Calculated properties

With DFT-HSE06, we obtain for Pd4GaBi intermetallic in Pmna, no. 53 a calculated band gap E_g of 0.00 eV. Calculations on hafnium tin sulfide (HfSn2S6) in R-3, no. 148 with mTASK yield a calculated band gap E_g of 1.67 eV.